When La₂Pt₃ZnP₄ (#115) is calculated with r2SCAN, the E above hull is 132 meV per atom, the cohesive energy Ec is 5.06 eV/atom, the electronic DOS g(EF) is 0.21 per eV per atom, the Sommerfeld constant without mass enhancement is 5.0 mJ/(mol K²), the calculated density is 9.65 g cm⁻³ and the E_form (SOC) is -1.054 eV/atom.
When MgIn₂SnO₆ (#146) is calculated with r2SCAN, the molar heat capacity at constant volume at 50 K is 24 J/(mol K), the molar heat capacity at constant volume at 100 K is 72 J/(mol K), the molar heat capacity at constant volume at 200 K is 151 J/(mol K), the molar heat capacity at constant volume at 298 K is 192 J/(mol K), the molar heat capacity at constant volume at 600 K is 232 J/(mol K) and the molar heat capacity at constant volume at 1000 K is 243 J/(mol K).
When Cr₃MoSe₈ (#6) is calculated with r2SCAN+rVV10, the E above hull is 129 meV per atom, the cohesive energy Ec is 3.82 eV/atom, the electronic DOS g(EF) is 0.10 per eV per atom, the Sommerfeld constant without mass enhancement is 3.0 mJ/(mol K²) and the calculated density is 6.04 g cm⁻³.
We ran r2SCAN+rVV10 on MgCdZn₂Te₄ (#121) and found that its molar heat capacity at constant volume at 50 K is 87.2 J/(mol K), its molar heat capacity at constant volume at 100 K is 147.2 J/(mol K), its molar heat capacity at constant volume at 200 K is 182.4 J/(mol K), its molar heat capacity at constant volume at 298 K is 191.2 J/(mol K), its molar heat capacity at constant volume at 600 K is 197.6 J/(mol K) and its molar heat capacity at constant volume at 1000 K is 199.2 J/(mol K).
We ran PBEsol+DMFT on Nb₄N₅ (#87) and found that its electronic specific heat coefficient is 4.428 mJ/(mol K²).
We ran r2SCAN on Pd₄In₃Al (#146) and found that its E above hull is 38 meV per atom, its cohesive energy Ec is 4.02 eV/atom, its electronic DOS g(EF) is 0.31 per eV per atom, its Sommerfeld constant without mass enhancement is 5.76 mJ/(mol K²) and its calculated density is 9.70 g cm⁻³.
When Cu₃Ga₄ (#12) is calculated with r2SCAN, the E above hull is 54 meV per atom, the cohesive energy Ec is 3.35 eV/atom, the electronic DOS g(EF) is 0.33 per eV per atom, the Sommerfeld constant without mass enhancement is 5.39 mJ/(mol K²) and the calculated density is 7.44 g cm⁻³.
We ran r2SCAN+rVV10 on RbNaTlSe₂ (#12) and found that its E above hull is 70 meV per atom, its cohesive energy Ec is 2.85 eV/atom, its electronic DOS g(EF) is 0.10 per eV per atom, its Sommerfeld constant without mass enhancement is 1.15 mJ/(mol K²), its calculated density is 4.61 g cm⁻³ and its E_form (SOC) is -0.899 eV/atom.
When Ti₃InN (#221) is calculated with PBEsol+DMFT, the electronic specific heat coefficient is 14.780 mJ/(mol K²).
We ran r2SCAN on MgRuRhGe (#216) and found that its E above hull is 16 meV per atom, its cohesive energy Ec is 4.78 eV/atom, its electronic DOS g(EF) is 0.27 per eV per atom, its Sommerfeld constant without mass enhancement is 2.56 mJ/(mol K²) and its calculated density is 9.07 g cm⁻³.
When La₂MnAuC (#123) is calculated with r2SCAN, the E above hull is 38 meV per atom, the cohesive energy Ec is 4.89 eV/atom, the electronic DOS g(EF) is 0.63 per eV per atom, the Sommerfeld constant without mass enhancement is 7.50 mJ/(mol K²), the calculated density is 8.05 g cm⁻³ and the E_form (SOC) is -0.472 eV/atom.
We ran r2SCAN on NdBe₁₃ (#226) and found that its E above hull is 0.0 meV per atom, its electronic DOS g(EF) is 0.18 per eV per atom, its Sommerfeld constant without mass enhancement is 6.0 mJ/(mol K²) and its calculated density is 3.17 g cm⁻³. Measurements on it find a density of 3.126 g/cm³ (X-ray density).